Computed values

Rb4AuBr3 in Cmmm | vdW-DF-cx | lowest Γ-point phonon frequency excluding acoustic modes (imaginary reported as negative) 22.49 cm^-1
NbW3S3Se5 in Pm | r²SCAN+rVV10 | unit-cell edge length a 5.703 Å | cell parameter along the b axis 3.293 Å | length of lattice vector c 12.81 Å
Cu4Au5Zn4 in I4/m | r²SCAN | calculated band-gap energy (incl. SOC) 0.00 eV
Y4Ti3GeO14 in R-3m | r²SCAN shifted to the HSE06 gap | n<sub>o</sub>(589 nm) 2.16 | c-axis refractive index at 589 nm 2.18
AgInTe<sub>2</sub> in I-42d, tetragonal, at 1 GPa | HISS | calculated E<sub>g</sub> 1.44 eV [lab value: AgInTe2 (I-42d) at ambient pressure: band gap 0.95 eV (300 K, thermal gap)]
Ba<sub>2</sub>GeAs<sub>2</sub> in P2<sub>1</sub>/c, monoclinic | the study of doping limits (r²SCAN, against HSE06's band edges) | CBM energy minus n-type Fermi-level pinning energy -0.35 eV | E<sub>F</sub> − E<sub>V</sub> at the p-type doping limit -0.55 eV
amorphous SiO2, Sn on Si's site, mean over sites | HSE (remark: this method failed its lab check; a learned potential made the glass; HSE06 spreads holes too much in silica) | ε(0/1+) − E<sub>v</sub> 0.07 eV | donor ionization energy (0/1+) 7.43 eV | acceptor ionization energy (1-/0) 5.56 eV | E<sub>c</sub> − ε(1-/0) 1.93 eV | ε(2-/1-) − E<sub>v</sub> 5.87 eV | E<sub>c</sub> − ε(2-/1-) 1.62 eV
Ti4Ge2N3 in P-3m1 | r²SCAN | atomic volume 11.8 A^3/atom
YScCu<sub>4</sub> in Immm, orthorhombic | r²SCAN | volume-normalized absorption cross section of a small nanosphere in water (400–700 nm) 27 μm²/μm³ | volume-normalized absorption cross section of a small nanosphere in water (700–1350 nm) 3.2 μm²/μm³
Ag<sub>2</sub>CuBrCl<sub>2</sub> in Cmc2<sub>1</sub>, orthorhombic | r²SCAN+rVV10 | calculated E<sub>g</sub> 1.24 eV
Y3BiO7 in P-1 | HSE | high-frequency dielectric constant ε<sub>∞</sub> 4.16 | refractive index 2.04 | optical birefringence 0.065 | R (below E<sub>g</sub>) 0.117 | electronic dipole polarizability 18.6 Å³ per formula unit
cubic Ti<sub>2</sub>C | GGA-PBEsol | electron-phonon coupling constant λ 0.147 | mean free path l<sub>e</sub> of conduction electrons at 300 K 11.43 nm
SrPdPt<sub>2</sub>O<sub>6</sub> in Cmmm, orthorhombic, conduction-band electrons | HSE06+SOC | highest power factor normalised by the relaxation time at 300 K 5.2 ×10¹⁰ W/(m K² s) | highest power factor normalised by the relaxation time at 600 K 15 ×10¹⁰ W/(m K² s) | highest power factor normalised by the relaxation time at 900 K 30 ×10¹⁰ W/(m K² s)
BaAgZnBi<sub>2</sub> in I-4m2, tetragonal | r²SCAN+rVV10 | Ag–Bi nearest-neighbor distance 2.86 Å | Zn–Bi nearest-neighbor distance 2.86 Å | Ba–Bi nearest-neighbor distance 3.68 Å
ordered InAs<sub>0.8</sub>Sb<sub>0.2</sub> in I-4, tetragonal | r²SCAN | lowest Γ-point phonon frequency excluding acoustic modes (imaginary reported as negative) 56.65 cm^-1
ScOBr in Pmmn, orthorhombic, neutral O vacancy, O-rich | r²SCAN+rVV10 | unrelaxed formation energy E<sub>f</sub> 7.05 eV | change in net magnetisation 0.0 μ_B
Fr2LiAs in Cmcm | HSE | calculated minimum direct band gap 0.93 eV | calculated band-gap energy (incl. SOC) 0.94 eV | calculated min. direct gap (incl. SOC) 0.94 eV
CaHfPt<sub>2</sub>Sn in I-4m2, tetragonal | GGA-PBEsol | lowest Γ-point phonon frequency excluding acoustic modes (imaginary reported as negative) 81.95 cm^-1
cubic ZrRu(110) on cubic CsHgF<sub>3</sub>(110) | r²SCAN+rVV10 with HSE06 band edges (remark: this method failed a lab check: a barrier's change between two metals on one substrate) | Schottky barrier Φ<sub>n</sub> -0.08 eV | Schottky barrier Φ<sub>p</sub> 2.41 eV
Ni<sub>2</sub>Te<sub>3</sub>O<sub>8</sub> in C2/c, monoclinic | r²SCAN+U | shear modulus 38 GPa | Young's modulus 94 GPa
Ca<sub>3</sub>AlAs<sub>3</sub> in Pnma, orthorhombic | r²SCAN | frequency of the strongest Raman-active phonon 352 cm^-1 | percentage share of the strongest Raman line in the spectrum's area 23 | Raman efficiency of the strongest peak 940 ×10⁻⁹ per cm per sr | total Raman scattering efficiency 4100 ×10⁻⁹ per cm per sr | Tr(ε<sub>∞</sub>)/3 8.44
Ag<sub>5</sub>AuSe<sub>4</sub> in C2/m, monoclinic | r²SCAN | formation energy -0.06 eV per atom
Y<sub>3</sub>MgAl in Cmcm, orthorhombic | r²SCAN | g(E<sub>F</sub>) 0.58 per eV per atom
AgCuMgSiTe<sub>3</sub>Se in Pc, monoclinic | HSE | calculated E<sub>g</sub> 1.92 eV
ZrTiPd2Cu2Al2 in P-4m2 | r²SCAN | average DOS within approximately ±0.4 eV of the Fermi level 0.429 states/eV per atom
Ba<sub>2</sub>La<sub>4</sub>As<sub>3</sub>O<sub>2</sub> in I4/mmm, tetragonal | r²SCAN+rVV10 | g(E<sub>F</sub>) 0.28 per eV per atom
KAg<sub>2</sub>Cl<sub>3</sub> in Cmcm, orthorhombic | r²SCAN+rVV10 | conduction-band effective mass 0.41 mₑ
enargite-type Cu<sub>3</sub>PS<sub>4</sub>, Si-on-P substitution, 1 in 8 | HSE (remark: doubtful: the cell isn't fully relaxed) | calculated largest E<sub>g</sub> near the Fermi energy 2.448 eV | calculated gap between the highest occupied and lowest unoccupied levels 0.000 eV
SrMgAu2 in P4/mmm | HSE | formation energy -0.57 eV per atom
ScNiAg<sub>3</sub>Bi<sub>3</sub> in I4/mmm, tetragonal | r²SCAN+rVV10 | net spin moment 0.00 Bohr magnetons per atom
K3ClF2 in Immm | r²SCAN+rVV10 | DOS effective mass m<sub>d</sub>* of the conduction band 0.53 mₑ | N<sub>c</sub> at 300 K 9.7e+18 cm⁻³ | energy offset of the second conduction band from the first 1.97 eV | hole effective mass 2.4 mₑ | hole density-of-states effective mass 5.1 mₑ | valence band effective density of states N<sub>v</sub> at 300 K 2.9e+20 cm⁻³
Sr<sub>2</sub>Ag<sub>2</sub>In in C2/c, monoclinic | r²SCAN | shear modulus 16.4 GPa | Young's modulus 43.4 GPa | lateral contraction ratio ν 0.32 | ρ 5.93 g/cm³ | modulus of hydrostatic compression 39.8 GPa | elastic anisotropy (universal index) 0.23